Crystal; Symmetry; Theory; Result; experiment
AsLaNi2Sb; P4/nmm, #129; r2SCAN; "E_hull 0.0 meV/atom; atomisation energy per atom 4.58 eV per atom; total density of states (TDOS) at E_F 0.36 per eV per atom; unenhanced Sommerfeld coefficient γ 4.30 mJ/(mol K²); ρ 8.04 g/cc; spin-orbit-corrected formation energy per atom -0.851 eV per atom"; -
Pd2PtSi; Fmmm, #69; r2SCAN; "E_hull 78 meV/atom; atomisation energy per atom 5.17 eV per atom; total density of states (TDOS) at E_F 0.19 per eV per atom; unenhanced Sommerfeld coefficient γ 1.76 mJ/(mol K²); ρ 12.51 g/cc; spin-orbit-corrected formation energy per atom -0.515 eV per atom"; -
Bi2Mg2Sr; P-3m1, #164; r2SCAN; "wavenumber of the lowest-lying optical phonon at the Brillouin zone centre (negative if imaginary) 56.46 cm^-1; isotropically averaged linear thermal expansion coefficient (TEC) at 300 K 14.76 ×10⁻⁶ K⁻¹; α_⊥c(300 K) 13.53 ×10⁻⁶ K⁻¹; CTE ∥ c at 300 K 17.22 ×10⁻⁶ K⁻¹; heat-capacity-weighted average of the mode Grüneisen parameters at 300 K 1.319; Cp (300 K) 121.90 J/(mol K)"; -
Cu3S4Sn; P-43m, #215; r2SCAN; "E_hull 0.0 meV/atom; atomisation energy per atom 3.78 eV per atom; total density of states (TDOS) at E_F 0.50 per eV per atom; unenhanced Sommerfeld coefficient γ 9.44 mJ/(mol K²); ρ 4.73 g/cc; spin-orbit-corrected formation energy per atom -0.432 eV per atom"; Cu3S4Sn (tetragonal, I-42m): density = 4.645 g/cm³ (calculated from X-ray cell)